monoclinic ZnCd2S2Se (space group Cm, #8); PET-MAD-S 1.6 (machine-learned potential); volume of the unit cell 291.6 Å³; number of atoms in the cell 12; volume per atom 24.30 Å³
monoclinic strontium zirconium ruthenium oxide Sr2ZrRuO6 (space group C2/m, #12); PBEsol; volume of the unit cell (Z = 2) 255.9 Å³
cubic rhodium boride Rh2B (space group Fm-3m, #225); PBEsol; volume of the unit cell (12 atoms) 141.4 Å³
monoclinic ZrHfS2Te2 (space group P2/m, #10); rev-vdW-DF2; volume of the unit cell 157.9 Å³; number of atoms in the cell 6
tetragonal Ti2La2O5S (space group P4/mmm, #123); MACE-MPA-0 (machine-learned potential); volume of the unit cell (10 atoms) 139.5 Å³; volume per atom 13.95 Å³
hexagonal platinum bismuth antimonide Pt2BiSb (space group P-6m2, #187); r2SCAN+rVV10; volume of the unit cell (4 atoms) 86.80 Å³; volume per atom 21.70 Å³
trigonal Ge2Sb2Se3S2 (space group P-3m1, #164); optB86b-vdW; volume of the unit cell 214.7 Å³; number of atoms in the cell 9
AlB2-type yttrium diboride; WC; volume of the unit cell 35.66 Å³; number of atoms in the cell 3